First-principles data

DFT-PBE gives Pt3Cu (P-6m2) a unit cell volume of 59.68 Å³ and a number of atoms in the cell of 4.
DFT-PBEsol predicts that Ag₄SrBaS₄ (C2/m) has a unit cell volume (20 atoms) of 441.6 Å³.
PET-OMat-S (machine-learned potential) gives MoW₂ZrSi₄ (C2/m) a unit cell volume (Z = 2) of 251.2 Å³ and a volume per atom of 15.70 Å³.
PET-MAD-S 1.6 (machine-learned potential) gives Cu2In2SSe3 (C2) a unit cell volume (16 atoms) of 378.9 Å³.
r²SCAN+U+rVV10 predicts that TiO₂-B has a unit cell volume (Z = 8) of 285.4 Å³.
DFT-r2SCAN predicts that Ni3Sn-type Al₃La (P6₃/mmc) has a unit cell volume of 179.4 Å³ and a number of atoms in the cell of 8.
PET-MAD-S 1.6 (machine-learned potential) gives Cd3SnSe2Te2 (R3m) a unit cell volume (hexagonal axes) of 636.7 Å³ and a number of atoms in the cell of 24.
DFT-PBE gives beta-quartz GeO2 (P6222) a unit cell volume (9 atoms) of 151.5 Å³ and a volume per atom of 16.83 Å³.
MEAM (force field) gives Fe₃Co (R-3m) a unit cell volume (hexagonal axes) of 138.7 Å³ and a number of atoms in the cell of 12.
DFT-r2SCAN predicts that Ga₂Ag (P-3m1) has a unit cell volume of 51.51 Å³ and a number of atoms in the cell of 3.
Stillinger-Weber (force field) predicts that CdZnTe2 (R3m) has a unit cell volume (hexagonal axes) of 372.2 Å³, a number of formula units Z of 3 and a volume per atom of 31.02 Å³.
DFT-r2SCAN predicts that RuY₂B₁₀ (Pbam) has a unit cell volume (Z = 2) of 268.1 Å³.
DFT-PBEsol gives half-Heusler HfNiSn (F-43m) a unit cell volume of 219.7 Å³, a number of atoms in the cell of 12 and a volume per atom of 18.31 Å³.
DFT-PBEsol predicts that In₄Br₃Cl (Cm) has a unit cell volume of 474.9 Å³ and a number of atoms in the cell of 16.
DFT-r2SCAN predicts that Ti₂SrBaO₆ (P4/mmm) has a unit cell volume of 123.3 Å³ and a number of atoms in the cell of 10.
MACE-MPA-0 (machine-learned potential) gives HgBa₂B₂O₆ (R-3m) a unit cell volume (hexagonal axes) of 485.9 Å³ and a number of formula units Z of 3.